Q: What does r²SCAN give for Co3Si5 [R-3m]?
A: The magnetic moment per formula unit is 0.00 μB.

Q: What does r²SCAN give for Mg2Pd5Al [Pbam]?
A: The total magnetic moment per formula unit is 0.00 μB.

Task: estimate the HSE06 result for HfZr3Co4Pd4In4 [P-43m] (remark: another spin order may be lower).
Answer: magnetic moment per formula unit 7.53 μB

Task: estimate the PBEsol result for PuPt2Si2 [P4/nmm] (remark: not the ground state).
Answer: magnetic moment 5.32 μB per formula unit

Q: What does r²SCAN give for Pr3Be4Si4 [Immm] (remark: 4f moments left out)?
A: The total magnetic moment is 0.00 μB per formula unit.

Task: estimate the r²SCAN result for CaSO3 (calcium sulphite) [Pnma].
Answer: magnetic moment 0.00 μB/formula unit

Q: What does r2SCAN+rVV10 give for TcO3F [Cmc21]?
A: The total spin moment per formula unit is 0.00 μB.

Q: What does PBEsol give for Au2CrO2 [P-3m1] (remark: another spin order may be lower)?
A: The magnetic moment is 2.70 μB/formula unit.

Q: What does r2SCAN+rVV10 give for Ti3Ru3AsP2 [Pnma]?
A: The net magnetic moment is 0.00 μB/formula unit.

Q: What does r²SCAN give for CaInSn2 [P4/mmm]?
A: The M_tot is 0.00 μB per formula unit.

Task: estimate the r²SCAN result for YTiIrO6 [C2/c].
Answer: magnetic moment 0.00 μB/formula unit

Task: estimate the r²SCAN result for Sr2Cu2HfS5 [C2/m].
Answer: magnetic moment per formula unit 0.00 μB

Task: estimate the r²SCAN result for KAgCrF6 [Imma] (remark: another spin order may be lower).
Answer: net moment per formula unit 2.00 μB

Task: estimate the r2SCAN+rVV10 result for antiperovskite Sc3InB [Pm-3m].
Answer: total magnetic moment per formula unit 0.00 μB

Task: estimate the r2SCAN+U result for Cu2SiO4 [I4_1/amd].
Answer: net magnetic moment 0.00 μB per formula unit

Task: estimate the r²SCAN result for Fe2SiO4 (ferrous orthosilicate) [Pnma].
Answer: total spin moment 0.00 μB per formula unit

Q: What does r²SCAN give for W2NiC2 [P6_3/mmc]?
A: The magnetic moment per formula unit is 0.00 μB.

Q: What does rev-vdW-DF2 give for TiAgCo4 [F-43m] (remark: doubtful; another spin order may be lower)?
A: The total magnetization per formula unit is 4.55 μB.

Task: estimate the r²SCAN result for Ti3CBi [Pm-3m] (remark: the magnetic order is undecided).
Answer: total spin moment per formula unit 2.47 μB

Task: estimate the r2SCAN+rVV10 result for Sc2BCl2 [P-3m1].
Answer: magnetic moment 0.00 μB per formula unit

Q: What does r2SCAN+U give for Cr8HfTi7F48 [I4/mmm]?
A: The magnetic moment is 0.00 μB/formula unit.

Q: What does r²SCAN give for NbCrMnGa [F-43m]?
A: The net moment per formula unit is 3.0 μB.

Task: estimate the r²SCAN result for Li2RuSi [P4_2/mmc].
Answer: magnetic moment 0.00 μB per formula unit

Task: estimate the r²SCAN result for BaNiSn3 [I4mm].
Answer: total magnetic moment 0.00 μB/formula unit

Q: What does r²SCAN give for CuZn19SnGe19N40 [P1] (remark: the magnetic order is undecided)?
A: The M_tot is 1.00 μB per formula unit.

Q: What does r²SCAN give for Cu7MnFe10O24 [C2/m]?
A: The magnetic moment is 0.00 μB/formula unit.

Task: estimate the HSE06 result for UHf2O6 [C2/m] (remark: another spin order may be lower).
Answer: total magnetic moment 2.00 μB/formula unit

Task: estimate the r²SCAN result for La5O2NS4 [C2/m].
Answer: magnetic moment per formula unit 0.00 μB

Q: What does r²SCAN give for V6PtGa [Pm-3]?
A: The net magnetic moment is 0.00 μB per formula unit.

Task: estimate the HSE06 result for Ag2VCl5Br [I4mm] (remark: another spin order may be lower).
Answer: magnetic moment 1.00 μB per formula unit

Q: What does r2SCAN+rVV10 give for CoTiTe2 [Cmce]?
A: The magnetic moment per formula unit is 0.98 μB.

Task: estimate the r2SCAN+rVV10 result for Hg24Zn7TcSe32 [I-42m].
Answer: magnetic moment per formula unit 0.00 μB